{"formula": "LaIr2Si2", "sg": "P4/nmm", "xc": "DFT (r2SCAN)", "number of 3p electrons per silicon atom in filled states": 2.7, "E_F-referenced center of mass of the occupied Si 3p partial DOS [eV]": -4.05}
{"formula": "monoclinic SrMg₃(P₂O₇)₂", "sg": "P2₁/c", "case": "at 600 K", "xc": "DFT (r2SCAN)", "phonon frequency below which 50% of the heat is carried [1/cm]": 67, "phonon frequency below which 90% of the heat is carried [1/cm]": 232}
{"formula": "Ca2GaGeN", "sg": "P21/m", "case": "electrons", "xc": "r²SCAN + SOC", "remark": "The undoped crystal's own electrons and holes change the coefficient by 10 μV/K or more up to 10¹⁹ per cm³ at 300 K, up to 10²⁰ at 600 K and up to 10²⁰ at 900 K, and the second set's often at heavier doping and lower temperature too. Those values, of which some even have their sign reversed, hang on the gap, and on giving electrons and holes the same relaxation time. r2SCAN usually makes a gap too narrow. HSE06 gives these bands a gap of 0.42 eV", "Seebeck coefficient α for a doping density of 1e+18/cm³ at 600 K [μV K⁻¹]": 86, "Seebeck coefficient α for a doping density of 1e+19/cm³ at 600 K [μV K⁻¹]": 46, "Seebeck coefficient α for a doping density of 1e+20/cm³ at 600 K [μV K⁻¹]": -182, "Seebeck coefficient α for a doping density of 1e+21/cm³ at 600 K [μV K⁻¹]": -86}
{"formula": "Al4TiO8", "sg": "C2/m", "case": "Ga on Ti's site, in the growth that favours it most", "xc": "r²SCAN with HSE06 band edges", "remark": "further charges may be stable", "energy of defect formation with the Fermi level at the gap centre [eV]": 0.81}
{"formula": "HfO₂ covered by OsRe", "xc": "DFT (r2SCAN)", "remark": "a learned potential made the glass", "metal work function after separation from the dielectric [eV]": 4.73, "unrelaxed work of separation [J m⁻²]": 2.34}
{"formula": "PuB2", "sg": "P6/mmm", "xc": "DFT (r2SCAN)", "interband ε_2 at 3 eV": 14, "interband ε_2 at 5 eV": 7.5}
{"formula": "tetragonal BaLa₂PtO₅", "sg": "P4/mbm", "case": "La_Pt", "xc": "r²SCAN with HSE06 band edges", "remark": "further charges may be stable", "PL band width W(300 K) for hole capture by the 0 state [eV]": 0.67}
{"formula": "tetragonal Hf₂Cd", "sg": "I4/mmm", "xc": "DFT (r2SCAN)", "Hf 5d partial density of states at the Fermi level per eV per Hf atom": 0.62, "Cd 4d partial density of states at the Fermi level per eV per Cd atom": 0.007}
{"formula": "orthorhombic SrGe₆N₈", "sg": "Imm2", "xc": "DFT (r2SCAN)", "theoretical E_g (direct) [eV]": 3.73}
{"formula": "monoclinic CoNi₃Pd₂", "sg": "P2/m", "xc": "hybrid DFT (HSE06)", "remark": "doubtful", "ΔE_f [eV per atom]": -0.3}
{"formula": "wurtzite BeO", "sg": "P6₃mc", "case": "P_O, 6.25% P", "xc": "r²SCAN0", "theoretical largest spacing between adjacent energy levels near the Fermi level [eV]": 4.275, "theoretical energy separation between the highest filled and lowest empty states [eV]": 3.075, "M_tot per cell [μ_B]": 1, "maximum local spin moment [μ_B]": 0.360, "measured": "undoped BeO (P63mc): band gap 10.5 eV"}
{"formula": "ZnVO3", "sg": "Cmcm", "xc": "r²SCAN+U", "B/G ratio": 4.47, "compressional wave velocity [km/s]": 6.65, "shear-wave speed c_s [km/s]": 2.76, "v_m [km/s]": 3.12, "Debye temperature [K]": 387, "κ_L,min [W/m·K]": 1.2}